- C13H12F3N5 [No. 2]: r2SCAN+rVV10 volume of the conventional unit cell (Z = 2) 629.6 Å³
- L12 TiIr3 [No. 221]: HSE12s volume of the conventional unit cell (4 atoms) 55.98 Å³, volume per atom 13.99 Å³
- W2Co3Cu2Ni [No. 5]: SevenNet-0 (machine-learned potential) volume of the conventional unit cell 197.3 Å³, number of formula units Z 2
- Ca(VO)2(PO4)2 [Fdd2]: r2SCAN+U volume of the conventional unit cell 1331 Å³, number of formula units Z 8
- TaFeCo4 [No. 156]: DFT (r2SCAN) volume of the conventional unit cell (Z = 1) 73.62 Å³
- Ta3Nb3As2P4 [No. 8]: DFT-PBE volume of the conventional unit cell 395.8 Å³, number of atoms in the cell 24, volume per atom 16.49 Å³
- ordered Zr3Mo0.5W0.5N6 [No. 8]: PET-OMat-S (machine-learned potential) volume of the conventional unit cell (40 atoms) 503.8 Å³
- ordered Ba0.5Sr0.5NbO3 [No. 123]: SevenNet-0 (machine-learned potential) volume of the conventional unit cell (10 atoms) 140.1 Å³
- Mg3RuPd2InGa2 [No. 38]: DFT (r2SCAN) volume of the conventional unit cell (Z = 2) 304.4 Å³
- HfV4W [No. 216]: DFT (r2SCAN) volume of the conventional unit cell (Z = 4) 359.9 Å³
- CoAl4 [No. 87]: DFT (LDA) volume of the conventional unit cell 133.6 Å³, number of atoms in the cell 10
- GaAsO4 [No. 20]: DFT (r2SCAN) volume of the conventional unit cell 355.7 Å³, number of formula units Z 4